## ThNiAl4Si2 (thorium nickel aluminum silicide) (P4/mmm, No. 123)
DFT-r2SCAN results
heat of formation: -0.44 eV/atom

## LiInPo2 (P-4m2, No. 115)
DFT-r2SCAN results
heat of formation: -0.57 eV/atom

## BaAgP (barium silver phosphide) (P6_3/mmc, No. 194)
DFT-r2SCAN results
heat of formation: -0.89 eV/atom

## Pd2In2Al intermetallic (P-3m1, No. 164)
DFT-r2SCAN results
heat of formation: -0.63 eV/atom

## AmPd2Pt3 intermetallic (P6/mmm, No. 191)
DFT-r2SCAN results
heat of formation: -0.57 eV/atom

## Sr3MgIn intermetallic (Cmcm, No. 63)
DFT (LDA) results
remark: doubtful: it includes the strain energy of another functional's geometry
heat of formation: -0.23 eV/atom

## Ca3Cu2Ni(PO4)4 (P2_1, No. 4)
r²SCAN+U results
heat of formation: -2.55 eV/atom

## TaVPd6 intermetallic (P4/mmm, No. 123)
DFT-r2SCAN results
heat of formation: -0.38 eV/atom